Simulation summary

| crystal | symmetry | functional | remark | energy of mixing from MgZnS2 and CdZnS2 in the P3m1 structure [meV/atom] |
|---|---|---|---|---|
| Zn3CdMg2S6 | P31m, No. 157 | hybrid DFT (HSE06) | doubtful: it includes the strain energy of another functional's geometry | -1.688 |